Computed values

TiHf2N [Immm], Be interstitial
functional: DFT-r2SCAN
binding energy (BE) of one additional Be atom: -1.58 eV
V(host + one Be atom) − V(host): 9.2 Å3
change in total cell magnetisation on addition of one beryllium atom: 0.00 μ_B